Simulation summary

DFT (LDA) gives LiMg2Ag3 in P-3m1 a unit-cell volume (Z = 1) of 97.58 Å³ and a volume per atom of 16.26 Å³.

DFT (r2SCAN) predicts that V2LuLaO8 in I-4m2, no. 119 has a unit cell volume (24 atoms) of 335.9 Å³.

DFT (r2SCAN) gives AlZnAgCu in P4mm, no. 99 a unit cell volume (4 atoms) of 56.88 Å³.

DFT (PBEsol) predicts that CoWZrSi2 in I-4m2, no. 119 has a unit-cell volume of 149.2 Å³ and a number of formula units Z of 2.

r2SCAN+SOC gives Na2K3RbP2 in P3m1, no. 156 a conventional cell volume (8 atoms) of 249.9 Å³.

DFT (r2SCAN) gives La2PdSiO6 in C2/c a cell volume (Z = 4) of 569.2 Å³.

DFT (PBEsol) predicts that Sb4Te4Se3S in P1 has a cell volume V of 346.6 Å³ and a number of formula units Z of 1.

SevenNet-0 (machine-learned potential) predicts that SnCu3 in P63/mmc, no. 194 has a unit cell volume of 115.9 Å³, a number of formula units Z of 2 and a volume per atom of 14.48 Å³.

r2SCAN+D3(BJ)+SOC predicts that In4PBi3 in P-43m, no. 215 has a cell volume V of 276.6 Å³ and a number of formula units Z of 1.

DFT (r2SCAN) predicts that Cd3MgSe3S in R3m, no. 160 has a volume of the unit cell (hexagonal axes, 24 atoms) of 654.2 Å³.

rigid-ion Morse (force field) predicts that CaLi2GeO4 in I-42m, no. 121 has a unit cell volume (16 atoms) of 176.6 Å³.

r2SCAN+rVV10 gives BiZrO6I in P21/c, no. 14 a unit cell volume (36 atoms) of 490.0 Å³ and a volume per atom of 13.61 Å³.

SevenNet-0 (machine-learned potential) predicts that CaCu2Sn2 in I4/mmm has a volume of the conventional unit cell (Z = 2) of 217.1 Å³ and a volume per atom of 21.71 Å³.

DFT (r2SCAN) gives Ir4As4Te3Se in R3 a unit cell volume (hexagonal axes) of 699.0 Å³ and a number of formula units Z of 3.

DFT (PBEsol) gives Hg2Mg4SeTe5 in P3m1 a volume of the conventional unit cell (Z = 1) of 392.5 Å³.

MACE-MPA-0 (machine-learned potential) predicts that In3PtLa4 in Pmm2, no. 25 (remark: doubtful: it relaxed to a cell whose proportions differ from the given one's by over 8%) has a volume of the conventional unit cell (8 atoms) of 245.5 Å³.

DFT (r2SCAN) gives TiMgF6 in Fm-3m, no. 225 a unit cell volume (Z = 4) of 452.4 Å³.

vdW-DF2 gives NbMo3 in P4/mmm a cell volume (Z = 1) of 69.35 Å³.

DFT (LDA) predicts that MoW5 in P-3m1, no. 164 has a conventional cell volume (6 atoms) of 92.13 Å³.

DFT (PBE) gives PdSe2 in Pa-3 a unit cell volume (12 atoms) of 246.3 Å³.

CHGNet 0.3.0 (machine-learned potential) gives ferroelectric TaLiO3 in R3c, no. 161 a volume of the unit cell (hexagonal axes, Z = 6) of 328.1 Å³ and a volume per atom of 10.94 Å³.

r2SCAN-L gives PtB in I41/amd, no. 141 a cell volume V of 178.8 Å³ and a number of formula units Z of 8.

r2SCAN0 gives K2GeH6 in Fm-3m a cell volume V of 481.5 Å³ and a number of formula units Z of 4.

r2SCAN+rVV10 gives MgPbGeCl6 in P-31c, no. 163 a conventional cell volume of 469.8 Å³ and a number of formula units Z of 2.